Calculated properties

rhombohedral InGaSe2Te [R3m] by r2SCAN+D3(BJ) → unit cell volume (hexagonal axes) 380.8 Å³, number of atoms in the cell 15
hexagonal NaSe [P6_3/mmc] by HSE06 → unit cell volume 205.3 Å³, number of atoms in the cell 8
PrSb2O4I [P4/mmm] by PBE → unit cell volume 149.8 Å³, number of formula units Z 1
Tl3Na6SbAs2O12 [I222] by PBEsol → unit cell volume 764.6 Å³, number of formula units Z 2, volume per atom 15.93 Å³